Simulation summary

SrPb2O3 (Pnma) by DD-r²SCANH with spin-orbit coupling → lowest direct band-to-band transition energy minus band gap in DD-r2SCANH 0.37 eV
rubidium tin arsenide RbSn₃As₃ (Pnma) by DD-r²SCANH with spin-orbit coupling → lowest direct band-to-band transition energy minus band gap in DD-r2SCANH 0.17 eV
famatinite Ga₃AlAs₄ by DD-r²SCANH with spin-orbit coupling → lowest direct band-to-band transition energy minus band gap in DD-r2SCANH 0.00 eV
Bi2O3 (P3221) by DD-r²SCANH with spin-orbit coupling → lowest direct band-to-band transition energy minus band gap in DD-r2SCANH 0.13 eV
NaTbSe2 (R-3m) by DD-r²SCANH (remark: 4f levels left out) → lowest direct band-to-band transition energy minus band gap in DD-r2SCANH 0.99 eV
Cu2Al2TeSe3 (C2) by DD-r²SCANH with spin-orbit coupling → lowest direct band-to-band transition energy minus band gap in DD-r2SCANH 0.00 eV
SrZr(BO3)2 (P63/m) by DD-r²SCANH with spin-orbit coupling → lowest direct band-to-band transition energy minus band gap in DD-r2SCANH 0.00 eV
NaBa₄B₁₀O₁₈ClF₂ (P2₁/c) by DD-r²SCANH with spin-orbit coupling → lowest direct band-to-band transition energy minus band gap in DD-r2SCANH 0.00 eV
Ca₃Sc₂Si₃O₁₂ garnet by DD-r²SCANH → lowest direct band-to-band transition energy minus band gap in DD-r2SCANH 0.00 eV